{"compound": "TiVC", "space_group": "No. 119", "method": "r²SCAN+rVV10", "density of states within about 0.2 eV of the Fermi level [states/eV per atom]": 0.536}
{"compound": "ZrIrNiSi2", "space_group": "No. 119", "system": "at the lattice parameters of ZrCoNiSi2", "method": "DFT-r2SCAN", "density of states within about 0.2 eV of the Fermi level [states/eV per atom]": 0.514}
{"compound": "TaS2 (tantalum disulfide)", "space_group": "No. 166", "system": "under +1.5% shear between [11-20] and [0001]", "method": "rev-vdW-DF2", "density of states within about 0.2 eV of the Fermi level [states/eV per atom]": 0.504, "mean Fermi velocity [10⁵ m/s]": 5.194, "energy relative to the unstrained cell [meV/atom]": 0.122, "shear stress [GPa]": 0.124}
{"compound": "MgCdZn2Te4", "space_group": "No. 119", "method": "DFT-PBEsol", "density of states within about 0.2 eV of the Fermi level [states/eV per atom]": 0.459}
{"compound": "HfCo2NiSi5", "space_group": "No. 156", "method": "OFR2", "density of states within about 0.2 eV of the Fermi level [states/eV per atom]": 0.378}
{"compound": "VWRh6", "space_group": "No. 123", "method": "optB86b-vdW", "density of states within about 0.2 eV of the Fermi level [states/eV per atom]": 0.706}
{"compound": "CaAuZn2Si", "space_group": "No. 107", "system": "[100] axis strained by -3.6%, remaining dimensions unchanged", "method": "HISS", "density of states within about 0.2 eV of the Fermi level [states/eV per atom]": 0.264, "energy relative to the unstrained cell [meV/atom]": 11.26, "uniaxial stress, positive in tension [GPa]": -5.356}
{"compound": "Ti4RhCu3", "space_group": "P4mm", "method": "rMS-RPBEl", "density of states within about 0.2 eV of the Fermi level [states/eV per atom]": 0.673}
{"compound": "Sc5Rh4Cu", "space_group": "No. 123", "system": "at the lattice parameters of Sc5Co4Cu", "method": "DFT-PBEsol", "density of states within about 0.2 eV of the Fermi level [states/eV per atom]": 0.419}
{"compound": "InGaAsSb", "space_group": "No. 160", "method": "DFT-r2SCAN", "density of states within about 0.2 eV of the Fermi level [states/eV per atom]": 0.040}
{"compound": "SrMg4(110)", "space_group": "No. 87", "system": "20.3 Å thin film", "method": "DFT-PBEsol", "density of states within about 0.2 eV of the Fermi level [states/eV per atom]": 0.659}
{"compound": "YMnC2(11-20)", "space_group": "No. 194", "system": "6.7 Å thin film", "method": "HISS", "density of states within about 0.2 eV of the Fermi level [states/eV per atom]": 0.143, "spin polarisation near the Fermi level [%]": -76.71}
{"compound": "LuNi2 Laves phase", "space_group": "No. 227", "method": "DFT-r2SCAN", "density of states within about 0.2 eV of the Fermi level [states/eV per atom]": 0.596, "shear modulus (Hill average) [GPa]": 59.41, "Young's modulus (Hill average) [GPa]": 156.6, "elastic constant C11 [GPa]": 201.6, "elastic constant C12 [GPa]": 114.0, "elastic constant C44 [GPa]": 72.86}
{"compound": "Zr2Si (dizirconium silicide)", "space_group": "No. 140", "system": "-1.2% strain applied along the [110] axis", "method": "vdW-DF-C09", "density of states within about 0.2 eV of the Fermi level [states/eV per atom]": 0.554}
{"compound": "CuIn2Bi", "space_group": "No. 160", "method": "DFT-r2SCAN", "density of states within about 0.2 eV of the Fermi level [states/eV per atom]": 0.419, "mean Fermi velocity [10⁵ m/s]": 9.324}
{"compound": "PdAl", "space_group": "No. 63", "method": "DFT-PBEsol", "remark": "doubtful: the cell isn't fully relaxed", "density of states within about 0.2 eV of the Fermi level [states/eV per atom]": 1.153, "mean Fermi velocity [10⁵ m/s]": 2.881}